crystal & symmetry & theory & remark & Pugh ratio (K/G) & speed of longitudinal sound waves [km/s] & shear-wave speed c$_{s}$ [km/s] & average speed of sound [km/s] & Debye characteristic temperature [K] & amorphous limit of the lattice thermal conductivity [W/m-K] \\
\hline
monoclinic PrVO$_{4}$ & P2$_{1}$/c & r2SCAN & - & 2.41 & 5.75 & 2.97 & 3.33 & 415 & 1.1 \\
rhombohedral ErAl$_{3}$ & R$\bar{3}$m & r2SCAN & metallic, and in good metals electrons carry most of the heat & 1.24 & 5.63 & 3.51 & 3.87 & 434 & 1.0 \\
Ba11Sb10 & Immm & r2SCAN+rVV10 & - & 1.67 & 3.22 & 1.86 & 2.06 & 181 & 0.33 \\
Rb6Ba4Cu12Se13 & Im-3 & r2SCAN+rVV10 & - & 2.30 & 3.32 & 1.74 & 1.95 & 198 & 0.44 \\
trigonal MgAs$_{2}$O$_{6}$ & P$\bar{3}$1m & r2SCAN & - & 1.67 & 7.39 & 4.26 & 4.73 & 655 & 1.9 \\
hexagonal BaAuAs & P6$_{3}$/mmc & r2SCAN+rVV10 & metallic, and in good metals electrons carry most of the heat & 1.68 & 3.61 & 2.08 & 2.31 & 229 & 0.48 \\
tetragonal SrSnTe$_{2}$ & P4/mmm & r2SCAN+rVV10 & - & 1.80 & 3.59 & 2.03 & 2.26 & 206 & 0.40 \\
tetragonal Ti$_{2}$NiIrCu$_{2}$Ga$_{2}$ & P$\bar{4}$m2 & r2SCAN & metallic, and in good metals electrons carry most of the heat & 3.94 & 5.04 & 2.19 & 2.48 & 311 & 0.93 \\
tetragonal EuIr$_{4}$B$_{4}$ & P4$_{2}$/n & r2SCAN & metallic, and in good metals electrons carry most of the heat & 2.91 & 5.00 & 2.43 & 2.73 & 346 & 1.0 \\
monoclinic Sc$_{4}$GeSbSe$_{2}$ & P2/m & r2SCAN & metallic, and in good metals electrons carry most of the heat & 1.55 & 5.37 & 3.16 & 3.50 & 373 & 0.83 \\
La2Pd4Al3Sn & P-4m2 & r2SCAN & metallic, and in good metals electrons carry most of the heat & 4.49 & 4.29 & 1.78 & 2.01 & 219 & 0.58 \\
Mg2AlSi2 & P4/mbm & r2SCAN & metallic, and in good metals electrons carry most of the heat & 2.64 & 6.76 & 3.39 & 3.80 & 434 & 1.1 \\